compound & symmetry & system & functional & linear absorption coefficient at a wavelength of 589 nm [per μm] & photovoltaic efficiency limit for an absorber thickness of 30 nm [%] & ε$_{∞}$ (IPA) \\
\hline
CuFeO(PO$_{4}$) & Pnma & gap: own, wavelength: 589, thickness: 30 & r2SCAN+U with independent particles and r2SCAN+U's gap & 3.10 & 7.4 & 4.53 \\